DFT results

orthorhombic BaF5Ga [P212121], tin-for-gallium substitution by DD-RSH-CAM => (+/-) transition level above the valence band 8.68 eV, (+/-) transition level below the conduction band 3.77 eV
Mg2GeS4 [Pnma], Mg on Ge's site by HSE06 => (2+/0) transition level above the valence band 1.15 eV, (2+/0) transition level below the conduction band 2.35 eV, (0/2-) transition level above the valence band 1.27 eV, (0/2-) transition level below the conduction band 2.23 eV
tetragonal zirconium orthogermanate (ZrGeO4) [I41/a], oxygen-site vacancy by HSE06 (remark: further charges may be stable) => (2+/0) transition level above the valence band 2.94 eV, (2+/0) transition level below the conduction band 2.84 eV
C15H13F [Cc], O on F's site by DD-RSH-CAM => (+/0) donor level above the valence band 0.78 eV, (+/0) donor level below the conduction band 5.05 eV, (0/-) acceptor level above the valence band 3.50 eV, (0/-) acceptor level below the conduction band 2.32 eV
triclinic HfNa2O7Si2 [P-1], niobium-for-hafnium substitution by HSE06 => (+/0) donor level above the valence band 3.80 eV, (+/0) donor level below the conduction band 2.68 eV, (0/-) acceptor level above the valence band 5.27 eV, (0/-) acceptor level below the conduction band 1.21 eV
MgHg3S4 [P-43m], Ce on Hg's site by r2SCAN+rVV10 with HSE06 band edges (remark: further charges may be stable) => (2+/+) double donor level above the valence band 0.27 eV, (2+/+) double donor level below the conduction band 1.10 eV
BaLaAgSe2S [Cmcm], N on S's site by DD-RSH-CAM => (0/-) acceptor level above the valence band 0.80 eV, (0/-) acceptor level below the conduction band 1.81 eV
h-BN [P63/mmc], B on N's site next to a vacancy of N by HSE06 => (+/0) donor level above the valence band 2.15 eV, (+/0) donor level below the conduction band 3.40 eV